First-principles data

Task: estimate the r²SCAN+SOC result for Mg₆Au₂Pd (P3̄m1, trigonal).
Answer: volume of the conventional unit cell (Z = 1) 162.8 Å³ and volume per atom 18.09 Å³